DFT results

formula; symmetry; functional; remark; result
CuFSSr; Cmme; GGA-PBE; -; magnetic moment 0.00 μB/formula unit
CrHfN7Nb5; I4mm; r²SCAN; another spin order may be lower; net magnetic moment 3.01 μB/formula unit